Calculated properties

Within r2SCAN+U, Al₂CrO₅ (C2/c) (calculated at 600 K) is found to have a lattice contribution to the thermal conductivity parallel to a of 6.6 W/mK, a κL along b of 6.8 W/mK and a phonon thermal conductivity parallel to c of 7.8 W/mK.
GeSe₆Si₂ (C2/c) (calculated at 300 K) was studied in r2SCAN+rVV10, where its lattice contribution to the thermal conductivity parallel to a equals 2.1 W/mK, its κL along b equals 1.6 W/mK and its phonon thermal conductivity parallel to c equals 1.7 W/mK.
B₆GaO₁₈ScSr₆ (R-3) (calculated at 300 K) was studied in r2SCAN, where its κL equals 2.7 W/mK, its monoisotopic lattice thermal conductivity equals 2.7 W/mK, its κ_lat (grain size 100 nm) equals 2.1 W/mK, its lattice thermal diffusivity equals 1.1 mm²/s, its volumetric heat capacity at constant volume equals 2.35 MJ/(m³ K) and its anharmonic linewidth/frequency (heat-capacity-weighted, %) equals 2.2.
BiO₆PtSc (P4₂nm) (calculated at 300 K) was studied in r2SCAN, where its κL equals 13 W/mK, its monoisotopic lattice thermal conductivity equals 13 W/mK, its κ_lat (grain size 100 nm) equals 7.1 W/mK, its lattice thermal diffusivity equals 5.2 mm²/s, its volumetric heat capacity at constant volume equals 2.57 MJ/(m³ K) and its anharmonic linewidth/frequency (heat-capacity-weighted, %) equals 1.2.
Within r2SCAN+rVV10, InSe₄Sn₂ (I-42d) (calculated at 300 K) (remark: metallic, and in good metals electrons carry most of the heat; the lattice part leaves out scattering by electrons, so may be too high) is found to have a lattice contribution to the thermal conductivity parallel to a of 0.68 W/mK, a κL along b of 0.68 W/mK and a phonon thermal conductivity parallel to c of 0.63 W/mK.
Within r2SCAN, ordered Sr₀.₅Ca₀.₅TiO₃ (Pmc2₁) (calculated at 300 K) is found to have a κL of 3.4 W/mK, a monoisotopic lattice thermal conductivity of 3.4 W/mK, a κ_lat (grain size 100 nm) of 3.2 W/mK, a lattice thermal diffusivity of 1.2 mm²/s, a volumetric heat capacity at constant volume of 2.82 MJ/(m³ K) and an anharmonic linewidth/frequency (heat-capacity-weighted, %) of 4.1.
AgMgGaTe3 (Cm) (at 300 K) was studied in r2SCAN+rVV10, where its κL equals 2.0 W/mK, its monoisotopic lattice thermal conductivity equals 2.0 W/mK, its κ_lat (grain size 100 nm) equals 1.2 W/mK, its lattice thermal diffusivity equals 1.6 mm²/s, its volumetric heat capacity at constant volume equals 1.27 MJ/(m³ K) and its anharmonic linewidth/frequency (heat-capacity-weighted, %) equals 2.6.
Within r2SCAN, HfO₆SnTi (P4₂nm) (calculated at 300 K) is found to have a lattice contribution to the thermal conductivity parallel to a of 8.1 W/mK, a κL along b of 8.1 W/mK and a phonon thermal conductivity parallel to c of 8.2 W/mK.
α-Zn3(PO4)2 (C2/c) (at 600 K) was studied in r2SCAN, where its κL equals 1.3 W/mK, its monoisotopic lattice thermal conductivity equals 1.3 W/mK, its κ_lat (grain size 100 nm) equals 1.2 W/mK, its lattice thermal diffusivity equals 0.44 mm²/s, its volumetric heat capacity at constant volume equals 2.81 MJ/(m³ K) and its anharmonic linewidth/frequency (heat-capacity-weighted, %) equals 6.7.
Within r2SCAN, Na2Cu2Si4O11 (P-1) (at 300 K) is found to have a κL of 2.9 W/mK, a monoisotopic lattice thermal conductivity of 2.9 W/mK, a κ_lat (grain size 100 nm) of 2.4 W/mK, a lattice thermal diffusivity of 1.4 mm²/s, a volumetric heat capacity at constant volume of 2.03 MJ/(m³ K) and an anharmonic linewidth/frequency (heat-capacity-weighted, %) of 3.3.
Within r2SCAN, KLuO2 (R-3m) (at 600 K) is found to have a κL of 4.5 W/mK, a monoisotopic lattice thermal conductivity of 4.6 W/mK, a κ_lat (grain size 100 nm) of 3.7 W/mK, a lattice thermal diffusivity of 1.7 mm²/s, a volumetric heat capacity at constant volume of 2.61 MJ/(m³ K) and an anharmonic linewidth/frequency (heat-capacity-weighted, %) of 4.5.
Within r2SCAN+U+rVV10, rhombohedral chromium triiodide (calculated at 300 K) is found to have a lattice contribution to the thermal conductivity parallel to a of 3.3 W/mK, a κL along b of 3.3 W/mK and a phonon thermal conductivity parallel to c of 0.63 W/mK.
Within r2SCAN+U, Cr₂MoO₆ (P4₂/mnm) (calculated at 300 K) is found to have a κL of 23 W/mK, a monoisotopic lattice thermal conductivity of 23 W/mK, a κ_lat (grain size 100 nm) of 13 W/mK, a lattice thermal diffusivity of 7.8 mm²/s, a volumetric heat capacity at constant volume of 2.90 MJ/(m³ K) and an anharmonic linewidth/frequency (heat-capacity-weighted, %) of 1.1.
CaMg₁₄NiO₁₆ (Pmmm) (calculated at 300 K) was studied in r2SCAN+U, where its lattice contribution to the thermal conductivity parallel to a equals 23 W/mK, its κL along b equals 23 W/mK and its phonon thermal conductivity parallel to c equals 24 W/mK.
C₃GaNSi₃ (Pm) (calculated at 600 K) was studied in r2SCAN, where its lattice contribution to the thermal conductivity parallel to a equals 51 W/mK, its κL along b equals 72 W/mK and its phonon thermal conductivity parallel to c equals 52 W/mK.
BaFe2(SeO3)4 (P2/c) (at 300 K) was studied in r2SCAN+U, where its lattice contribution to the thermal conductivity parallel to a equals 1.3 W/mK, its κL along b equals 1.6 W/mK and its phonon thermal conductivity parallel to c equals 1.2 W/mK.
strontium trisulfide (P-42₁m) (calculated at 300 K) was studied in r2SCAN, where its κL equals 1.5 W/mK, its monoisotopic lattice thermal conductivity equals 1.5 W/mK, its κ_lat (grain size 100 nm) equals 1.2 W/mK, its lattice thermal diffusivity equals 0.90 mm²/s, its volumetric heat capacity at constant volume equals 1.67 MJ/(m³ K) and its anharmonic linewidth/frequency (heat-capacity-weighted, %) equals 4.2.
Within r2SCAN, Be2GeSiN4 (I-4) (at 300 K) is found to have a κL of 94 W/mK, a monoisotopic lattice thermal conductivity of 110 W/mK, a κ_lat (grain size 100 nm) of 31 W/mK, a lattice thermal diffusivity of 37 mm²/s, a volumetric heat capacity at constant volume of 2.57 MJ/(m³ K) and an anharmonic linewidth/frequency (heat-capacity-weighted, %) of 0.19.
MgZn2TeO6 (C2/c) (at 600 K) was studied in r2SCAN, where its lattice contribution to the thermal conductivity parallel to a equals 2.3 W/mK, its κL along b equals 2.4 W/mK and its phonon thermal conductivity parallel to c equals 1.7 W/mK.
Within r2SCAN+rVV10, aluminum monoselenide (C2/m) (calculated at 300 K) is found to have a κL of 7.2 W/mK, a monoisotopic lattice thermal conductivity of 7.6 W/mK, a κ_lat (grain size 100 nm) of 4.5 W/mK, a lattice thermal diffusivity of 4.9 mm²/s, a volumetric heat capacity at constant volume of 1.47 MJ/(m³ K) and an anharmonic linewidth/frequency (heat-capacity-weighted, %) of 0.82.
Within r2SCAN+rVV10, K₆MnTe₄ (P6₃mc) (calculated at 300 K) is found to have a κL of 0.67 W/mK, a monoisotopic lattice thermal conductivity of 0.68 W/mK, a κ_lat (grain size 100 nm) of 0.54 W/mK, a lattice thermal diffusivity of 0.64 mm²/s, a volumetric heat capacity at constant volume of 1.05 MJ/(m³ K) and an anharmonic linewidth/frequency (heat-capacity-weighted, %) of 3.2.
Within r2SCAN, ordered Ga₀.₂₅Al₀.₇₅N (Cm) (calculated at 600 K) is found to have a lattice contribution to the thermal conductivity parallel to a of 50 W/mK, a κL along b of 69 W/mK and a phonon thermal conductivity parallel to c of 55 W/mK.
Within r2SCAN, Ca3AlAs3 (Pnma) (at 300 K) is found to have a κL of 2.3 W/mK, a monoisotopic lattice thermal conductivity of 2.4 W/mK, a κ_lat (grain size 100 nm) of 1.8 W/mK, a lattice thermal diffusivity of 1.5 mm²/s, a volumetric heat capacity at constant volume of 1.58 MJ/(m³ K) and an anharmonic linewidth/frequency (heat-capacity-weighted, %) of 1.4.
Within r2SCAN+rVV10, ordered Hg₀.₂Cd₀.₈Te (R3m) (calculated at 300 K) is found to have a lattice contribution to the thermal conductivity parallel to a of 1.5 W/mK, a κL along b of 1.5 W/mK and a phonon thermal conductivity parallel to c of 1.0 W/mK.